DFT results

Pt₃In (P6₃/mmc, hexagonal) / r2SCAN / interband part of Im ε(ω) at a photon energy of 0.5 eV: 57 / interband part of Im ε(ω) at a photon energy of 0.75 eV: 74 / interband part of Im ε(ω) at a photon energy of 1 eV: 51 / interband part of Im ε(ω) at a photon energy of 1.25 eV: 31 / interband part of Im ε(ω) at a photon energy of 1.5 eV: 25 / interband part of Im ε(ω) at a photon energy of 2 eV: 26
RuRhPd (P4/nmm, tetragonal) / r2SCAN / interband part of Im ε(ω) at a photon energy of 3 eV: 17 / interband part of Im ε(ω) at a photon energy of 5 eV: 4.0
TaWMn₄ (F4̄3m, cubic) / r2SCAN / interband part of Im ε(ω) at a photon energy of 0.5 eV: 98 / interband part of Im ε(ω) at a photon energy of 0.75 eV: 62 / interband part of Im ε(ω) at a photon energy of 1 eV: 59 / interband part of Im ε(ω) at a photon energy of 1.25 eV: 49 / interband part of Im ε(ω) at a photon energy of 1.5 eV: 41 / interband part of Im ε(ω) at a photon energy of 2 eV: 33
Ca2LaNi4Al2 (C2/m) / r2SCAN / interband part of Im ε(ω) at a photon energy of 3 eV: 9.4 / interband part of Im ε(ω) at a photon energy of 5 eV: 3.8
BaAg2Zn (R3m) / r2SCAN / interband part of Im ε(ω) at a photon energy of 3 eV: 4.3 / interband part of Im ε(ω) at a photon energy of 5 eV: 4.2
Zr₂CrFe₃ (P6₃/mmc, hexagonal) / r2SCAN / interband part of Im ε(ω) at a photon energy of 0.5 eV: 88 / interband part of Im ε(ω) at a photon energy of 0.75 eV: 60 / interband part of Im ε(ω) at a photon energy of 1 eV: 55 / interband part of Im ε(ω) at a photon energy of 1.25 eV: 48 / interband part of Im ε(ω) at a photon energy of 1.5 eV: 35 / interband part of Im ε(ω) at a photon energy of 2 eV: 26
Ag12Zn3Ga (P4/mmm) / r2SCAN / interband part of Im ε(ω) at a photon energy of 0.5 eV: 96 / interband part of Im ε(ω) at a photon energy of 0.75 eV: 33 / interband part of Im ε(ω) at a photon energy of 1 eV: 15 / interband part of Im ε(ω) at a photon energy of 1.25 eV: 8.8 / interband part of Im ε(ω) at a photon energy of 1.5 eV: 7.3 / interband part of Im ε(ω) at a photon energy of 2 eV: 6.3
MgNb₄Rh₅ (P4/mmm, tetragonal) / r2SCAN / interband part of Im ε(ω) at a photon energy of 3 eV: 18 / interband part of Im ε(ω) at a photon energy of 5 eV: 14